Task: estimate the r2SCAN result for tetragonal Al1 Fe1 Mn1 (102) (#129).
Answer: surface energy γ 1.83 J m⁻²

Q: What does HSE06+SOC give for tetragonal Cu3 O4 P1 (#121)?
A: The S (undoped, τ ∝ 1/DOS, 900 K) is -684 uV/K.

Q: What does r2SCAN+rVV10 give for orthorhombic Cd1 Mg2 S3 (#36)?
A: The shear modulus is 19 GPa and the Young's modulus (Y) is 51 GPa.

Task: estimate the r2SCAN+SOC result for C8H22Al2F2N2O8P2 (P-1).
Answer: VB spin splitting 0.00 meV, linear spin-splitting coefficient for holes 0.00 eV Å, spin splitting Δ_CB 0.00 meV and spin-splitting coefficient α for conduction electrons 0.00 eV Å

Q: What does r2SCAN+rVV10 with HSE06 band edges give for the O vacancy (Vac_O) in orthorhombic O5 V2 (#63) (site 8f at 0 0.25 0.57) (remark: further charges may be stable; From another starting structure this defect rearranged the whole cell, so a lower form exists, its energies are upper limits, and its levels may be wrong)?
A: The ε(+/2+) − E_v is 2.77 eV and the E_c − ε(+/2+) is 0.93 eV.

Q: What does HSE06 give for Sc on Si's site in amorphous SiO2 (mean over sites) (remark: this method missed its lab check; a learned potential made the glass; HSE06 spreads holes too much in silica)?
A: The vertical CTL (0 → -1) vs. VBM is 4.16 eV, the E_C − E_t, vertical transition 0 → -1 is 3.33 eV, the vertical CTL (-1 → 0) vs. VBM is 0.75 eV and the E_C − E_t, vertical transition -1 → 0 is 6.75 eV.

Task: estimate the r2SCAN+rVV10 result for orthorhombic Ag3 Se4 Si1 (#31).
Answer: N_4d(E_F) of Ag in states/(eV·Ag atom) 0.33, N_3p(E_F) of Si in states/(eV·Si atom) 0.037 and N_4p(E_F) of Se in states/(eV·Se atom) 0.84

Task: estimate the r2SCAN result for alpha-Ba2ZrF8.
Answer: D_calc 5.31 g/cm3, formation energy with respect to competing phases -22 meV atom⁻¹ and cohesive energy (E_coh) 5.74 eV/atom

Task: estimate the r2SCAN result for cubic O7 Ta2 Tl2 (#227).
Answer: absorption cross section per unit volume of a small sphere in water from 400 to 700 nm 2.0 μm²/μm³ and absorption cross section per unit volume of a small sphere in water from 700 to 1350 nm 14 μm²/μm³

Task: estimate the r2SCAN result for orthorhombic Cu1 La1 Ni1 Y1 (#38).
Answer: hyperbolic bandwidth 0.00 eV and average interband contribution to Im(ε) in the 800–2500 nm range 40

Task: estimate the r2SCAN result for Cu2AuZn3 (Cmmm).
Answer: hyperbolic bandwidth 0.00 eV and average interband contribution to Im(ε) in the 800–2500 nm range 16

Q: What does r2SCAN give for orthorhombic Ni2 P1 (#62)?
A: The EFG tensor eigenvalue V_zz for P is -2.02 ×10²¹ V/m² and the EFG asymmetry parameter η at the P site is 0.88.

Q: What does r2SCAN give for cubic Ag1 Cu1 In1 Sc1 (#216)?
A: The bulk modulus B_0 is 101 GPa.

Q: What does r2SCAN+rVV10 give for La4Ni3Sb8 (P-4m2)?
A: The ΔE_f is -0.90 eV/atom.

Q: What does r2SCAN+SOC give for free holes in cubic Ir1 P1 Te1 (#198) (remark: The undoped crystal's own electrons and holes change the coefficient by 10 μV/K or more up to 10¹⁸ per cm³ at 900 K, and the second set's often at heavier doping and lower temperature too. Those values hang on the gap, and on giving electrons and holes the same relaxation time. r2SCAN usually makes a gap too narrow. HSE06 gives these bands a gap of 1.45 eV)?
A: The peak relaxation-time-normalized power factor at 300 K is 17 ×10¹⁰ W/(m K² s), the peak relaxation-time-normalized power factor at 600 K is 43 ×10¹⁰ W/(m K² s) and the peak relaxation-time-normalized power factor at 900 K is 60 ×10¹⁰ W/(m K² s).

Q: What does PBEsol give for RhPd3 (Pmmn)?
A: The spin polarization near the Fermi level is -9.89 %, the modulus of rigidity (Hill average) is 63.49 GPa, the VRH-averaged elastic modulus E is 172.9 GPa, the Poisson's ratio (Voigt–Reuss–Hill average) is 0.362, the speed of sound (longitudinal, polycrystalline) is 4.913 km s⁻¹ and the transverse elastic wave velocity in the polycrystal is 2.286 km s⁻¹.